* Sc4AlCu3 in Im-3m: PBE volume of the unit cell (16 atoms) 287.6 Å³, volume per atom 17.98 Å³
* tetragonal SmCuGe in P4/nmm, #129: PBEsol (remark: not the ground state) volume of the unit cell (6 atoms) 117.8 Å³
* monoclinic La₂ScNiPt₂C₄ in Pm, #6: r2SCAN volume of the unit cell (Z = 8) 1301 Å³, volume per atom 16.26 Å³
* hexagonal CoMoTe₄ in P6₃/mmc, #194: r2SCAN+rVV10 volume of the unit cell 292.6 Å³, number of formula units Z 2, volume per atom 24.38 Å³
* orthorhombic RbVBr₃ in C222₁, #20: r2SCAN+rVV10 volume of the unit cell (40 atoms) 1163 Å³
* tetragonal Na₂LiAl₂(PO₄)₃ in I4₁/acd, #142: r2SCAN volume of the unit cell 1525 Å³, number of formula units Z 8
* trigonal SnTe₂ in P-3m1, #164: vdW-DF3-opt2 volume of the unit cell (3 atoms) 93.36 Å³
* hexagonal Zr₆MnSe₂ in P-62m, #189: r2SCAN volume of the unit cell (Z = 1) 177.5 Å³